Q: What does DFT-PBEsol give for Hf2Au3 in P4/nmm, tetragonal?
A: The bulk modulus K is 169 GPa.

Q: What does r2SCAN+rVV10 give for CuS2Br in P21/c?
A: The formation energy relative to the convex hull is 0.0 meV atom⁻¹, the energy of cohesion is 3.19 eV per atom and the ρ_calc is 3.72 g/cm^3.

Task: estimate the DFT-r2SCAN result for Hf2N2S in P-3m1, trigonal (temperature: 300 K).
Answer: cutoff frequency for 50% of the phonon heat transport in 100 nm grains 114 cm-1 and cutoff frequency for 90% of the phonon heat transport in 100 nm grains 242 cm-1

Q: What does DFT-HSE06 give for CsRbAu2O4 in Amm2, orthorhombic?
A: The lattice constant a is 6.010 Å, the b is 5.072 Å, the unit-cell edge length c is 12.46 Å, the ρ_calc is 5.915 g/cm^3, the mean nearest-neighbor separation is 2.220 Å and the shortest center-to-vertex distance in the Cs coordination polyhedron is 2.923 Å.

Task: estimate the DFT-r2SCAN result for the (001) surface of Pr4W8Si8C3 in P4/mmm.
Answer: surface formation energy 1.63 J/m²

Task: estimate the DFT-r2SCAN result for O on F's site next to a vacancy of F in CaF2 in Fm-3m.
Answer: ε(+1/0) − Ev 2.56 eV, ε(0/-1) − Ev 7.09 eV and ε(-1/-2) − Ev 8.14 eV

Q: What does r2SCAN shifted to the HSE06 gap give for TbCuB5O10 in Ibam, orthorhombic?
A: The n∞ is 1.67, the ε∞ is 2.77, the refractive index at a wavelength of 589 nm is 1.68, the Δn (long-wavelength limit) is 0.108, the birefringence at 589 nm is 0.116 and the Abbe number is 70.

Q: What does DFT-r2SCAN give for InTe in C2/m?
A: The directionally averaged hole effective mass (harmonic mean) is 0.344 m₀.
In the lab, InTe (tetragonal, I4/mcm) shows a hole mass of 0.26 m_e.

Q: What does DFT-PBEsol give for ScRhZnAu in Pmmm, orthorhombic?
A: The polycrystalline Poisson's ratio ν (Hill average) is 0.356, the longitudinal sound speed in the polycrystalline material is 4.442 km s⁻¹, the transverse acoustic velocity vT in polycrystalline form is 2.097 km s⁻¹ and the Debye temperature from elastic wave velocities is 281.3 K.

Task: estimate the DFT-r2SCAN result for SrRh(BO3)2 in R-3, rhombohedral.
Answer: bare Drude plasma energy 1.00 eV, unscreened plasma energy (minimum over polarisation directions) 0.43 eV, lowest plasmon energy 0.82 eV, spectral width of the transmission window above the plasmon 0.72 eV, percentage of solar radiation absorbed by an opaque slab 83 % and visible transmittance T_vis at a film thickness of 10 nm 82 %

Q: What does r2SCAN+U give for BaFeSi4O10 in P4/ncc, tetragonal?
A: The μ_spin(Fe) is 3.45 Bohr magnetons.

Task: estimate the r2SCAN+U+rVV10 result for CsRbCoCl4 in P2_1/m, monoclinic.
Answer: mean combined spin moment of each Co atom and the polarization it induces 3 Bohr magnetons